First-principles data

According to r2SCAN, with independent particles, WNiB (P-62m) has a film extinction coefficient at 365 nm of 2.89 and a 365 nm refractive index (RI) of the film of 3.21.
At the r2SCAN, with independent particles level, Ca2Pd4In3 (C2/m, No. 12) shows a film extinction coefficient at 365 nm of 2.06 and a 365 nm refractive index (RI) of the film of 1.64.